Simulation summary

r2SCAN+rVV10 gives Ti4HfRu (No. 123) a computed band gap of 0.00 eV.
r²SCAN gives Ni6Ge2Si (No. 189) a resistivity times mean free path along worst axis of 22.2 ×10⁻¹⁶ Ω m².
r2SCAN+rVV10 gives KVS2 (No. 15) a volume of 25.4 Å³ per atom.
r2SCAN with HSE06 band edges predicts that a titanium interstitial defect in sphalerite ZnSe (remark: further charges may be stable) has a zero phonon line (hole capture at charge +1) of 1.41 eV, a relaxation energy (hole capture at charge +1) of 0.28 eV, a mean phonon energy (hole capture at charge +1) of 24 meV, a lower bound on the Huang Rhys factor (hole capture at charge +1) of 11.4 and an emission peak if radiative (hole capture at charge +1) of 1.13 eV.
r2SCAN+rVV10 gives non-crystalline Hf0.51Al0.33Ta0.16O1.92 (remark: a learned potential made the glass) a density of 7.572 g/cm³, a Young's modulus of 139.128 GPa, a mean coordination of the cations of 5.751, a mean bond length of 2.012 Å and a formation energy of -3.444 eV/atom.
r2SCAN+rVV10 predicts that AgGa5Te8 (No. 5) has an energy above hull of 0.0 meV/atom, a cohesive energy of 3.10 eV/atom, a density of 5.71 g/cm³ and a formation energy with spin-orbit coupling of -0.352 eV/atom.
r²SCAN gives a neutral vacancy on the nitrogen sublattice (next to 3 Al, 2 Ga and 1 In) in InGaAl2N4 (No. 12) (32-atom cell, μi = μi(pure element)) a defect formation energy of 3.80 eV.
r2SCAN+U+rVV10 gives Cu2Si4O9 (P21/c) a net moment of 0.00 μB per atom.
r²SCAN predicts that Ba5Bi3O (No. 140) has an energy of formation of -1.57 eV per atom.
r2SCAN+U+rVV10 gives Cs2MgNiBr6 (No. 166) a mean Bader charge (Cs) of 0.85 e, a mean Bader charge (Mg) of 1.72 e, a mean Bader charge (Ni) of 1.05 e and a mean Bader charge (Br) of -0.74 e.
r²SCAN gives BaBiAsO6 (No. 149) (T/K = 300) a lattice thermal conductivity of 4.7 W/(m K), an isotopically pure lattice thermal conductivity of 4.7 W/(m K), a lattice thermal conductivity in 100 nm grains of 3.4 W/(m K), a lattice thermal diffusivity of 2.3 mm²/s, an isochoric heat capacity of 2.04 MJ/(m³ K) and a heat capacity weighted anharmonic linewidth percent of frequency of 1.4.
PET-MAD-S 1.6 (machine-learned potential) predicts that GaIn5P3Sb3 (No. 25) has a bulk modulus of 53 GPa.